First-principles data

tetragonal SrIr2As2 (strontium iridium arsenide) (No. 129) | DFT-r2SCAN | unit cell volume (10 atoms) 187.5 Å³ | volume per atom 18.75 Å³
Cd2MnS3 (Imm2) | DFT-PBEsol | unit cell volume 279.2 Å³ | number of formula units Z 2
CuLaScO4 (I4mm) | CHGNet 0.3.0 (machine-learned potential) | unit cell volume 173.7 Å³ | number of atoms in the cell 14
tetragonal SnCuO2 (tin copper oxide) (No. 129) | DFT (LDA) | conventional cell volume 107.4 Å³ | number of formula units Z 2
PbAl2TiO6 (P4/mmm) | DFT-PBE | conventional cell volume (10 atoms) 102.7 Å³ | volume per atom 10.27 Å³
monoclinic V-Zn-Al compound VZn2Al (No. 12) | DFT-r2SCAN | conventional cell volume 109.8 Å³ | number of formula units Z 2
PdPt5 (C2/m) | EAM (force field) | unit-cell volume (12 atoms) 179.5 Å³ | volume per atom 14.96 Å³
monoclinic MgV2O2F8 (No. 12) | r2SCAN+rVV10 | unit cell volume (26 atoms) 358.2 Å³
orthorhombic LaRu2IrB2 (lanthanum ruthenium iridium boride) (No. 65) | DFT-r2SCAN | unit cell volume (Z = 2) 163.4 Å³
tetragonal LaYTe (lanthanum yttrium telluride) (No. 139) | DFT-PBE | conventional cell volume (12 atoms) 365.6 Å³
orthorhombic K-Au compound KAu2 (No. 74) | DFT-HSE06 | unit cell volume (12 atoms) 313.5 Å³
monoclinic InScAl2Se6 (indium scandium aluminum selenide) (No. 8) | DFT-PBEsol | unit cell volume 472.4 Å³ | number of atoms in the cell 20